crystal & symmetry & system & theory & remark & result \\
\hline
Co2 Ga2 Sn1 & P3̄m1 & - & r2SCAN & - & single-crystal elastic constant C11 209 GPa; single-crystal elastic constant C12 84.5 GPa; single-crystal elastic constant C13 66.1 GPa; single-crystal elastic constant C33 284 GPa; single-crystal elastic constant C44 53.0 GPa; single-crystal elastic constant C14 5.6 GPa \\
Nb1 Sc1 Zn6 & P4/mmm & - & r2SCAN & - & Drude plasma energy ħΩ_p 3.65 eV; root mean square (RMS) electron velocity on the Fermi surface 3.99 ×10⁵ m/s; product of resistivity and mean free path 15.9 ×10⁻¹⁶ Ω m²; minimum unscreened plasma frequency 2.32 eV; ωp,max 4.15 eV; resistivity × MFP along the best axis 12.5 ×10⁻¹⁶ Ω m² \\
O3-sodium chromite & - & - & r2SCAN+U & - & vibrational Helmholtz energy A_vib at 50 K 69 meV atom⁻¹; vibrational Helmholtz energy A_vib at 100 K 68 meV atom⁻¹; vibrational Helmholtz energy A_vib at 200 K 63 meV atom⁻¹; vibrational Helmholtz energy A_vib at 298 K 50 meV atom⁻¹; vibrational Helmholtz energy A_vib at 600 K -25 meV atom⁻¹; vibrational Helmholtz energy A_vib at 1000 K -180 meV atom⁻¹ \\
Co1 Ge2 La3 & Pnma & - & r2SCAN & - & magnetization 0.006 T; spin polarization of the density of states at the Fermi level -68 % \\
B2 Cl8 K1 Tl1 & R3̄ & - & HSE06 & - & theoretical band gap 6.6 eV \\
Cr2TeSe2 & Immm & - & r2SCAN & - & Bader volume averaged over Cr sites 11.4 Å^3; Bader volume averaged over Te sites 38.3 Å^3; Bader volume averaged over Se sites 27.4 Å^3 \\
C2 Sc3 Sn2 Ti1 & P3m1 & - & r2SCAN & - & Drude plasma energy ħΩ_p 4.13 eV; root mean square (RMS) electron velocity on the Fermi surface 5.17 ×10⁵ m/s; product of resistivity and mean free path 18.4 ×10⁻¹⁶ Ω m²; minimum unscreened plasma frequency 1.15 eV; ωp,max 5.00 eV; resistivity × MFP along the best axis 12.7 ×10⁻¹⁶ Ω m² \\
Ba3P2Se8 & P-3m1 & - & r2SCAN+rVV10 & - & linear pressure coefficient of Eg -69.1 meV/GPa; theoretical derivative of the band gap with respect to ln V 2.43 eV; theoretical direct band gap deformation potential ∂Eg,dir/∂ln V 2.41 eV; bulk modulus (K) 35.2 GPa \\
zinc-blende Ge₀.₅Si₀.₅ & - & B interstitial defect (Bᵢ) & r2SCAN with HSE06 band edges & further charges may be stable & number of unpaired electrons in the +1 charge state 0.00; number of unpaired electrons in the 0 charge state 1 \\
cubic yttrium oxide & Ia3̄ & Hf–Al defect pair (Hf_Y–Al_Y) & PBE0 & - & transition level ε(2+/1+) measured from the VBM 1.02 eV; transition level ε(1+/0) measured from the VBM 5.43 eV; transition level ε(0/1-) measured from the VBM 5.70 eV \\
Ce2 H4 P1 & R3̄m & - & r2SCAN & - & Drude plasma energy ħΩ_p 0.37 eV; root mean square (RMS) electron velocity on the Fermi surface 0.38 ×10⁵ m/s; product of resistivity and mean free path 150 ×10⁻¹⁶ Ω m²; minimum unscreened plasma frequency 0.16 eV; ωp,max 0.44 eV; resistivity × MFP along the best axis 107 ×10⁻¹⁶ Ω m² \\
Lu1 N4 O12 Rb1 & P4̄2₁c & - & HSE06 & - & total magnetic moment per atom 0.0 μB per atom \\
Bi2NiRuO6 & P21/c & - & r2SCAN+U & - & energy separation to the next valence band of the same spin 0.00 eV \\
Th8Au9In7 & F-43m & - & r2SCAN & - & bulk modulus B 97 GPa \\
LuHfNb3W3O20 & Cmm2 & carriers: holes & HSE06 with spin-orbit coupling where it matters, averaged at 300 K, over all directions & - & avg. mh* at the HSE06 level 0.64 m_e \\
double perovskite Sr₂CaTeO₆ & - & p-type conduction & r2SCAN+SOC & The holes are so heavy that they may hop rather than move in bands, which the calculation assumes & (S²σ/τ)_max at T = 300 K 12 ×10¹⁰ W/(m K² s); (S²σ/τ)_max at T = 600 K 14 ×10¹⁰ W/(m K² s); (S²σ/τ)_max at T = 900 K 16 ×10¹⁰ W/(m K² s) \\